First-principles data

## MgCd₄S₃Te₂ in R3m, uniaxial strain ε = -1.5% along [0001]
r²SCAN results
volume: 28.6 Å³ per atom

## ThCo₉Si₂ in I4₁/amd
r²SCAN results
states at the Fermi level per eV per atom of its element (Th 6d): 0.53
states at the Fermi level per eV per atom of its element (Th 5f): 0.18
states at the Fermi level per eV per atom of its element (Co 3d): 0.67
states at the Fermi level per eV per atom of its element (Si 3p): 0.32

## Cu₂CdSiS₄ (105) surface in I4̄2m, S-terminated, with Cu, Si, S and S beneath, from the bulk band edges
HSE results
surface ionization energy: 5.91 eV

## ZrCu₂Zn in Fm3̄m
r²SCAN results
resistivity at 300 K: 20.0 μΩ cm

## VAu₂ in Immm
r²SCAN results
net magnetic moment: 0.00 μB per atom

## CoNi in R3̄m
r²SCAN results
lowest optical phonon at the zone centre (negative if imaginary): 134.6 cm⁻¹

## NaCuNpCl₆ in P3̄1c
r2SCAN+U+rVV10 results
quadrupole coupling size (Cu): 1.19 MHz
highest NQR line (Cu): 0.595 MHz
field gradient Vzz (Cl): -5.58 ×10²¹ V/m²
field gradient's asymmetry (Cl): 0.31
quadrupole coupling size (Cl): 11.0 MHz
highest NQR line (Cl): 5.60 MHz

## titanium monoselenide in Pnma
r²SCAN results
interband ε2 (0.5 eV): 48
interband ε2 (0.75 eV): 38
interband ε2 (1 eV): 30
interband ε2 (1.25 eV): 25
interband ε2 (1.5 eV): 20
interband ε2 (2 eV): 16